Calculations on TaNb3Co8 (space group Imm2) with MACE-MPA-0 (machine-learned potential) yield a unit cell volume of 616.0 Å³ and a number of formula units Z of 4.
With r2SCAN+rVV10, we obtain for Mg3O2S (space group C2/m) a volume of the conventional unit cell (144 atoms) of 2013 Å³.
Calculations on FeRhIr3B3 (space group Pmmm) with r2SCAN yield a unit-cell volume of 181.3 Å³ and a number of formula units Z of 2.
With PBEsol, we obtain for Mn2IrSn (space group F-43m) (remark: not the ground state) a cell volume V (Z = 4) of 234.8 Å³.
Calculations on Zr2Ni (space group Fd-3m) with r2SCAN yield a cell volume V (96 atoms) of 1810 Å³.
With PET-OMAD-S (machine-learned potential), we obtain for LaZnPO (space group P4/nmm) a conventional cell volume of 139.9 Å³ and a number of formula units Z of 2.
Calculations on RbYCdN2 (space group P222) with optB88-vdW yield a cell volume V of 245.9 Å³, a number of atoms in the cell of 10 and a volume per atom of 24.59 Å³.
With LDA, we obtain for HfScN2 (space group P4/mmm) a volume of the conventional unit cell (4 atoms) of 43.81 Å³ and a volume per atom of 10.95 Å³.
Calculations on rock-salt strontium telluride with PBEsol yield a volume of the conventional unit cell (Z = 4) of 288.5 Å³ and a volume per atom of 36.06 Å³.
Calculations on Y2MoO6 (space group C2/c) with r2SCAN yield a unit cell volume of 918.0 Å³ and a number of formula units Z of 8.
With r2SCAN+rVV10, we obtain for Y4AlSe2 (space group Cmcm) a cell volume (28 atoms) of 732.8 Å³.
Calculations on Li2Ni2TiO5 (space group P-1) with r2SCAN+U yield a cell volume of 180.0 Å³ and a number of atoms in the cell of 20.
With MACE-MPA-0 (machine-learned potential), we obtain for CdSnSe (space group P3m1) a conventional cell volume of 81.79 Å³, a number of atoms in the cell of 3 and a volume per atom of 27.26 Å³.
Calculations on BaCuScSe3 (space group Cmcm) with HSE06 yield a unit cell volume of 579.6 Å³, a number of formula units Z of 4 and a volume per atom of 24.15 Å³.
With LDA, we obtain for CsMg3CdP3 (space group Pmm2) a cell volume (Z = 1) of 188.6 Å³.
With LDA, we obtain for LiCuIn2Se4 (space group I-4) a cell volume of 389.0 Å³ and a number of formula units Z of 2.